DFT results

RhSb2 (space group Pnnm) by DFT-r2SCAN => imaginary part of the interband dielectric function at 3 eV 28, imaginary part of the interband dielectric function at 5 eV 11
In2Sn (space group R-3m) by DFT-r2SCAN => imaginary part of the interband dielectric function at 0.5 eV 56, imaginary part of the interband dielectric function at 0.75 eV 70, imaginary part of the interband dielectric function at 1 eV 91, imaginary part of the interband dielectric function at 1.25 eV 49, imaginary part of the interband dielectric function at 1.5 eV 43, imaginary part of the interband dielectric function at 2 eV 26